Computed values

Task: estimate the r2SCAN result for orthorhombic yttrium chromite (-0.8% uniaxial strain along [100]) (remark: not the ground state).
Answer: maximum first-shell Y–neighbour separation r_max 2.665 angstrom and strain averaged over the two transverse directions 0.271 %